Calculated properties

GGA-PBEsol gives InMn2W in No. 123 (remark: another spin order may be lower) a magnetic moment per formula unit of 0.79 μB.

r²SCAN+U predicts that Sr2FeSbO6 in P21/m has a magnetic moment per formula unit of 0.00 μB.

HSE03 gives FeNiPt2 in No. 123 a magnetic moment per formula unit of 5.65 μB.

r²SCAN predicts that Nb5Si3 in P63/mcm has a magnetic moment per formula unit of 0.00 μB.

r²SCAN predicts that Ag5In2La in No. 12 has a magnetic moment per formula unit of 0.00 μB.

r²SCAN+rVV10 gives KBa2NPo in P4/mmm a magnetic moment per formula unit of 0.00 μB.

r²SCAN predicts that Al17Ir19Si25 in No. 8 has a magnetic moment per formula unit of 0.00 μB.

GGA-PBEsol predicts that CdFe2Mn in No. 123 (remark: another spin order may be lower) has a magnetic moment per formula unit of 8.34 μB.